Computed values

Mn$_{2}$GaO$_{4}$ (space group Fd$\bar{3}$m, cubic) / PBE+U / unit cell volume (Z = 8): 640.6 Å³
Mn$_{3}$PtN (space group R$\bar{3}$m, rhombohedral) / SevenNet-0 (machine-learned potential) / unit cell volume (hexagonal axes): 184.4 Å³ / number of atoms in the cell: 15
Be$_{2}$HfF$_{8}$ (space group P4/nnc, tetragonal) / r2SCAN / unit cell volume (Z = 2): 262.0 Å³ / volume per atom: 11.91 Å³
Co$_{8}$Fe$_{4}$SiGe$_{3}$ (space group Pm$\bar{3}$m, cubic) / PET-OMat-S (machine-learned potential) / conventional cell volume: 186.4 Å³ / number of formula units Z: 1
Ti$_{2}$Co$_{2}$Pd$_{2}$GaAl (space group P$\bar{4}$m2, tetragonal) / PBEsol / conventional cell volume: 107.1 Å³ / number of atoms in the cell: 8
CsAcHgS₃ (space group P2₁/m, #11) / r²SCAN+rVV10 / unit cell volume (Z = 2): 404.0 Å³ / volume per atom: 33.67 Å³
Mg$_{2}$HgO$_{3}$ (space group P$\bar{6}$m2, hexagonal) / PBEsol / unit cell volume: 162.1 Å³ / number of formula units Z: 2
vacancy-ordered double perovskite Rb2PtCl6 (space group Fm-3m) / PBEsol / unit cell volume: 965.3 Å³ / number of formula units Z: 4
BaLaCuBO5 (space group P4bm) / PET-OMat-S (machine-learned potential) / cell volume: 241.0 Å³ / number of atoms in the cell: 18
Ca$_{3}$MgAl (space group Cmcm, orthorhombic) / r2SCAN / volume of the conventional unit cell (20 atoms): 617.0 Å³
Al$_{6}$AsN$_{5}$ (space group P31m, trigonal) / PBEsol / unit cell volume (12 atoms): 143.3 Å³ / volume per atom: 11.94 Å³
In$_{2}$S$_{3}$ (space group I4$_{1}$md, tetragonal) / PBEsol / volume of the conventional unit cell (20 atoms): 602.5 Å³
Tl$_{2}$PbTe$_{2}$ (space group R$\bar{3}$m, rhombohedral) / r²SCAN+rVV10 / cell volume V (hexagonal axes, Z = 3): 516.6 Å³
Na$_{2}$Ta$_{2}$Se$_{3}$S (space group P3m1, trigonal) / r2SCAN / unit cell volume: 156.5 Å³ / number of atoms in the cell: 8
N2O (space group Pnma) / rVV10 / unit cell volume: 178.8 Å³ / number of atoms in the cell: 12
high-pressure hexagonal Li$_{2}$CO$_{3}$ / r2SCAN / conventional cell volume: 96.48 Å³ / number of formula units Z: 2
Ta$_{4}$C$_{3}$N (space group Pm$\bar{3}$m, cubic) / r2SCAN / unit-cell volume (Z = 1): 87.84 Å³
MnPdCoNi$_{5}$ (space group Pmm2, orthorhombic) / PET-OMat-S (machine-learned potential) / unit-cell volume (8 atoms): 92.98 Å³
Pd2MnPt3Ni2 (space group Cmmm) / PET-OMat-S (machine-learned potential) / unit cell volume (Z = 2): 226.9 Å³ / volume per atom: 14.18 Å³
KSr₂AsBr₂ (space group P-6m2, #187) / PET-MAD-S 1.6 (machine-learned potential) / cell volume: 204.1 Å³ / number of atoms in the cell: 6
BaSrLaCa$_{3}$ (space group I4/mmm, tetragonal) / optB88-vdW / volume of the unit cell (Z = 4): 1018 Å³
YFeCoH$_{6}$ (space group R3m, rhombohedral) / r2SCAN / unit-cell volume (hexagonal axes, Z = 3): 213.8 Å³
HfLu$_{2}$Au (space group P4/mmm, tetragonal) / PBEsol / cell volume V: 89.93 Å³ / number of atoms in the cell: 4
PbCd(BO3)2 (space group R-3) / HSE06+D3 / cell volume (hexagonal axes): 332.1 Å³ / number of atoms in the cell: 30